First-principles data

According to r²SCAN, TlMnO4 (Pnma) has a unit cell volume of 374.9 Å³ and a number of formula units Z of 4.
At the GGA-PBEsol level, Rb₂O₆IBr (R3m) shows a unit cell volume (hexagonal axes) of 535.7 Å³ and a number of formula units Z of 3.
At the PET-OMat-S (machine-learned potential) level, SnSiO₄ (Cmmm) shows a cell volume V of 122.6 Å³ and a number of formula units Z of 2.
At the r²SCAN level, Au₃Cd₄ (I4/mmm) shows a unit cell volume (14 atoms) of 273.2 Å³.